Calculated properties

## monoclinic BaZr₂F₁₀ (C2/c)
r²SCAN results
magnetic moment: 0.00 μB per formula unit

## cubic Sr₂NiMoSe₆ (Fm-3m)
RPBE results
remark: another spin order may be lower
magnetic moment: 1.52 μB per formula unit

## C1b MnNiSb
optB86b-vdW results
magnetic moment: 4.00 μB per formula unit

## monoclinic Fe₇Ti₃O₁₅ (Cc)
r2SCAN+U results
magnetic moment: 0.00 μB per formula unit

## tetragonal Ba₂Pt₂ZnI₂ (I4/mmm)
r2SCAN+rVV10 results
magnetic moment: 0.00 μB per formula unit

## AgMnCdAlO4 (I-4)
LDA results
remark: another spin order may be lower
magnetic moment: 4.88 μB per formula unit

## hexagonal Gd₃CuGeS₇ (P6₃)
PBE+U results
magnetic moment: 21.0 μB per formula unit

## Y2MnPt3Al4 (P-4m2)
r²SCAN results
magnetic moment: 0.00 μB per formula unit

## monoclinic Nd₂MgSnO₆ (P2₁/c)
HSE06 results
remark: 4f moments left out
magnetic moment: 0.00 μB per formula unit

## cubic Fe₃Sn (Fm-3m)
PBE results
magnetic moment: 6.56 μB per formula unit

## monoclinic Bi₂InS₄Cl (C2/m)
vdW-DF3-opt2 results
magnetic moment: 0.00 μB per formula unit

## trigonal GeNbSbO₆ (P3)
r2SCAN+rVV10 results
magnetic moment: 0.00 μB per formula unit

## orthorhombic AmPN₃ (C222₁)
r²SCAN results
magnetic moment: 5.0 μB per formula unit

## hexagonal NdFeAgSi₃ (P-6m2)
r²SCAN results
remark: another spin order may be lower
magnetic moment: 4.80 μB per formula unit

## monoclinic SrMoF₆ (C2/m)
r²SCAN results
remark: other calculations of this phase find no net moment
magnetic moment: 2.0 μB per formula unit

## monoclinic SrMgHf₂S₆ (C2/m)
r²SCAN results
magnetic moment: 0.00 μB per formula unit

## Rb2OsNbO6 (R-3m)
r²SCAN results
magnetic moment: 0.00 μB per formula unit

## tetragonal YMnFeSi₂ (I-4m2)
r²SCAN results
remark: other calculations of this phase find no net moment
magnetic moment: 4.10 μB per formula unit

## cubic FePt (Pm-3m)
PBE results
remark: not the ground state
magnetic moment: 3.46 μB per formula unit

## monoclinic AgCu₄(PO₄)₃ (C2/c)
r2SCAN+U results
magnetic moment: 0.00 μB per formula unit

## Ti3Cu4Al2 (P-3m1)
r²SCAN results
remark: other calculations of this phase find no net moment
magnetic moment: 1.77 μB per formula unit

## Al31Ge16SbTe16 (P2)
HSEsol results
magnetic moment: 0.00 μB per formula unit

## RuInSi2P5 (P1)
r²SCAN results
magnetic moment: 0.00 μB per formula unit

## monoclinic CoV₂S₆ (C2/m)
r2SCAN+rVV10 results
magnetic moment: 0.00 μB per formula unit

## tetragonal Ti₃Ta₂₂Hg₅ (P4)
r²SCAN results
magnetic moment: 0.00 μB per formula unit

## Y(OH)3 (Pmn21)
r2SCAN+rVV10 results
magnetic moment: 0.00 μB per formula unit

## NiO2 (R-3m)
r2SCAN+rVV10 results
magnetic moment: 0.00 μB per formula unit

## rock-salt SrSe (Fm-3m)
r²SCAN results
magnetic moment: 0.00 μB per formula unit

## Cs2GaAlH4 (Pmma)
r²SCAN results
magnetic moment: 0.00 μB per formula unit

## AgNaVF6 (F-43m)
r²SCAN results
remark: another spin order may be lower
magnetic moment: 1.00 μB per formula unit

## breathing pyrochlore LiInCr₄S₈
r2SCAN+U results
magnetic moment: 12.00 μB per formula unit

## cubic Ba₂NiTeO₆ (Fm-3m)
r²SCAN results
magnetic moment: 0.00 μB per formula unit